First-principles data

Formula & Space group & Theory & Result \\
\hline
orthorhombic La$_{3}$Y$_{3}$Hg$_{3}$Mg$_{2}$Al & Imm2, no. 44 & HSE & unit cell volume 674.3 Å³; number of formula units Z 2 \\
tetragonal SmZrSb & I4/mmm, no. 139 & r²SCAN & conventional cell volume 315.5 Å³; number of atoms in the cell 12; volume per atom 26.29 Å³ \\
cubic Rb$_{2}$MgCdF$_{6}$ & Fm$\bar{3}$m, no. 225 & TPSSh & unit cell volume 618.1 Å³; number of formula units Z 4 \\
CsCl-type CoGa & - & GGA-PBEsol & conventional cell volume 22.84 Å³; number of atoms in the cell 2 \\
Pd2SnBi & Pmmn & r²SCAN & unit cell volume 170.6 Å³; number of atoms in the cell 8 \\
In2Al4As3P3 & P3m1 & HSE & volume of the conventional unit cell 279.6 Å³; number of formula units Z 1; volume per atom 23.30 Å³ \\
tetragonal Sr$_{2}$OTe & P4/nmm, no. 129 & r²SCAN & unit cell volume 250.0 Å³; number of formula units Z 2; volume per atom 31.25 Å³ \\
trigonal FeAu$_{2}$In$_{2}$ & P$\bar{3}$m1, no. 164 & r²SCAN & cell volume 101.2 Å³; number of formula units Z 1; volume per atom 20.24 Å³ \\
cubic BaSr$_{3}$O$_{4}$ & Pm$\bar{3}$m, no. 221 & SevenNet-0 (machine-learned potential) & unit cell volume 151.2 Å³; number of formula units Z 1; volume per atom 18.91 Å³ \\
tetragonal NiCuAl$_{2}$ & P4/mmm, no. 123 & GGA-PBE & volume of the conventional unit cell (4 atoms) 50.73 Å³ \\
Li2ZnGeS4 & C2 & SevenNet-l3i5 (machine-learned potential) & unit cell volume 327.6 Å³; number of formula units Z 2 \\
tetragonal AgBi$_{2}$SbTe$_{4}$ & I4/mmm, no. 139 & MACE-MPA-0 (machine-learned potential) & volume of the conventional unit cell (Z = 2) 513.7 Å³ \\